First-principles data

r2SCAN predicts that ZrGe2 (zirconium digermanide) in Cmcm has a lowest ω_opt(Γ) (< 0 if imaginary) of 98.85 cm-1.